Calculated properties

compound & symmetry & system & method & remark & result \\
\hline
LaRh$_3$GaB & Cmcm & - & r2SCAN & - & lanthanum 5d occupation number per atom 1.9; barycentre of the filled part of the La 5d band referenced to the Fermi energy -2.41 eV; lanthanum 4f occupation number per atom 0.2; barycentre of the filled part of the La 4f band referenced to the Fermi energy -1.49 eV; rhodium 4d occupation number per atom 8.3; barycentre of the filled part of the Rh 4d band referenced to the Fermi energy -2.52 eV \\
CoTeI & Pmmn & - & r2SCAN+rVV10 & - & cobalt 3d occupation number per atom 7.9; barycentre of the filled part of the Co 3d band referenced to the Fermi energy -1.44 eV; tellurium 5s occupation number per atom 1.8; barycentre of the filled part of the Te 5s band referenced to the Fermi energy -11.53 eV; tellurium 5p occupation number per atom 4.1; barycentre of the filled part of the Te 5p band referenced to the Fermi energy -3.42 eV \\
Y$_8$Te$_4$Se$_3$S & R$\bar{3}$m & - & r2SCAN+rVV10 & - & elastic stiffness C11 120 GPa; elastic stiffness C12 49.6 GPa; elastic stiffness C13 57.0 GPa; elastic stiffness C33 115 GPa; elastic stiffness C44 58.2 GPa; elastic stiffness C14 -27.5 GPa \\
Ti$_2$GeO$_6$ & Ibam & - & GW (G0W0@r2SCAN) & - & calculated band-gap energy 6.69 eV \\
Th$_5$Pb$_3$ & P6$_3$/mcm & - & r2SCAN & - & L* (CIELAB colour) 79; CIELAB red-green coordinate a* 0.00; b* (CIELAB color) 3; CIE 1976 a,b chroma 3 \\
CrVO$_5$ & Pnma & - & r2SCAN+U & - & centroid of the Cr-projected phonon DOS 450 cm^-1; centroid of the V-projected phonon DOS 303 cm^-1; centroid of the O-projected phonon DOS 439 cm^-1 \\
Sr4Nb3MoO12 & Im-3m & - & r2SCAN+U & - & shear modulus 85.5 GPa; Young's modulus of elasticity 221 GPa; Poisson's ratio (μ) 0.29; density ρ 5.76 g/cm3; hydrostatic bulk modulus 179 GPa; elastic anisotropy (universal index) 0.43 \\
NiRh$_4$Pt$_4$ & I4/mmm & - & r2SCAN & - & elastic stiffness C11 417 GPa; elastic stiffness C12 135 GPa; elastic stiffness C13 197 GPa; elastic stiffness C33 365 GPa; elastic stiffness C44 135 GPa; elastic stiffness C66 88.3 GPa \\
monoclinic zirconia & - & nearest-neighbor Mg$_{\mathrm{Zr}}$–Al$_{\mathrm{Zr}}$ pair & HSE06 & the host may rearrange around Al_Zr–Mg_Zr(+2); another spin is within 0.1 eV & total magnetic moment in charge state +2 3 Bohr magnetons \\
ThCu$_2$P$_2$ & P$\bar{3}$m1 & - & MACE-MPA-0 (machine-learned potential) & - & G$_{VRH}$ 42.94 GPa; VRH Young's modulus 112.6 GPa; single-crystal elastic constant C11 168.2 GPa; single-crystal elastic constant C12 50.34 GPa; single-crystal elastic constant C13 66.98 GPa; single-crystal elastic constant C33 192.6 GPa \\
GdLu5N6 & C2/m & - & HSE06 & - & calculated band-gap energy 0.58 eV \\
Li$_3$LaAs$_2$ & P$\bar{3}$m1 & - & r2SCAN & - & principal component of the electric field gradient at the lanthanum site -1.61 ×10²¹ V/m²; electric field gradient asymmetry η at the lanthanum nucleus 0.00; magnitude of C$_Q$(La) 8.02 MHz; highest La NQR frequency 1.72 MHz; principal component of the electric field gradient at the arsenic site 0.98 ×10²¹ V/m²; electric field gradient asymmetry η at the arsenic nucleus 0.00 \\